DFT results

r2SCAN predicts that S in place of Si at the interface of NiSi(212) on Si(001) (1.69×10¹⁴ per cm²) (remark: a lone dopant may differ; an idealized interface; this method failed its lab check) has a Schottky barrier height change for electrons relative to the clean interface of -0.25 eV.